DFT results

DFT (r2SCAN) gives orthorhombic intermetallic Sc6Ru5 [Immm] an energy above hull of 67 meV/atom, a cohesive energy of 5.56 eV/atom, a states at Fermi level of 0.60 per eV per atom, an unenhanced Sommerfeld coefficient of 15.4 mJ/(mol K²) and a density of 6.62 g/cm³.
DFT (r2SCAN) predicts that K2Ti(IO3)6 [R-3] has a vibrational entropy (50 K) of 73 J/(mol K), a vibrational entropy (100 K) of 213 J/(mol K), a vibrational entropy (200 K) of 462 J/(mol K), a vibrational entropy (298 K) of 653 J/(mol K), a vibrational entropy (600 K) of 1061 J/(mol K) and a vibrational entropy (1000 K) of 1388 J/(mol K).
DFT (r2SCAN) gives trigonal intermetallic Ti5Co7 [P-3m1] an energy above hull of 130 meV/atom, a cohesive energy of 4.92 eV/atom, a states at Fermi level of 0.97 per eV per atom, an unenhanced Sommerfeld coefficient of 27.4 mJ/(mol K²) and a density of 7.03 g/cm³.
DFT (r2SCAN) predicts that orthorhombic intermetallic Y2NiPdGa4 [Amm2] has an energy above hull of 21 meV/atom, a cohesive energy of 4.31 eV/atom, a states at Fermi level of 0.39 per eV per atom, an unenhanced Sommerfeld coefficient of 7.28 mJ/(mol K²) and a density of 7.28 g/cm³.
a learned potential, quasi-harmonic to first order, at constant pressure, without any electrons' part, on a structure that the potential relaxed and DFT didn't gives tetragonal Sc2BC2 [I4/mmm] a heat capacity at constant pressure at 300 K by a learned potential of 87.0 J/(mol K).
DFT (r2SCAN) predicts that cubic CsI (cesium iodide) [Fm-3m] has a mean linear thermal expansion coefficient at 300 K of 38.05 10⁻⁶/K, a heat capacity at constant pressure at 300 K of 52.32 J/(mol K) and an entropy at 298.15 K of 126.04 J/(mol K). As measured, CsI (Pm-3m) has a linear thermal expansion coefficient of 48.6 10⁻⁶/K (traces of 0.01% Na, 0.05% Rb) and a heat capacity of 52 J/(mol K) (300 K). As measured, CsI (cubic, Pm-3m) has a standard entropy of 123 J/(mol K).
DFT (r2SCAN) predicts that tetragonal In2PBi [I-42d] has a lowest optical phonon at the zone centre (negative if imaginary) of 36.19 cm⁻¹, a mean linear thermal expansion coefficient at 300 K of 5.027 10⁻⁶/K, a mean Grüneisen parameter at 300 K of 0.598, a heat capacity at constant pressure at 300 K of 94.72 J/(mol K) and an entropy at 298.15 K of 164.00 J/(mol K).
DFT (r2SCAN) predicts that rhombohedral intermetallic K6AgSn2 [R-3m] has an energy above hull of 13 meV/atom, a cohesive energy of 1.78 eV/atom, a states at Fermi level of 0.28 per eV per atom, an unenhanced Sommerfeld coefficient of 5.94 mJ/(mol K²), a density of 2.63 g/cm³ and a formation energy with spin-orbit coupling of -0.167 eV/atom.